First-principles data

Formula	Symmetry	Theory	Result
Mg2Zr7N9	P-3m1	DFT-r2SCAN	line resistivity at 8 nm linewidth and 300 K (square cross-section, r2SCAN) 39.2 uOhm cm
Li-Mg-Ga compound Li2MgGa	No. 216	DFT-r2SCAN	line resistivity at 8 nm linewidth and 300 K (square cross-section, r2SCAN) 22.8 uOhm cm; ρ_ph(300 K) × density 23.6 μΩ cm g/cm³